DFT results

| Crystal | Symmetry | Case | Method | Remark | Result |
|---|---|---|---|---|---|
| orthorhombic aluminum sulfide | Imm2, no. 44 | - | PET-MAD-S 1.6 (machine-learned potential) | - | average volume per atom 21.8 Å³/atom |
| orthorhombic TaPt$_{2}$ | Cmcm, no. 63 | +3% [001]/[100] shear strain | r²SCAN+rVV10 | - | DOS within ~0.2 eV of E$_{F}$ 0.355 states/eV per atom |
| calcium ferrite-type magnesium aluminate | - | Al self-interstitial, in the growth environment that most promotes this defect | r²SCAN with HSE06 band edges | further charges may be stable | formation energy with the Fermi level at midgap 4.43 eV |
| orthorhombic La$_{2}$Pd | Pnma, no. 62 | - | mBEEF | - | formation energy -0.64 eV atom⁻¹ |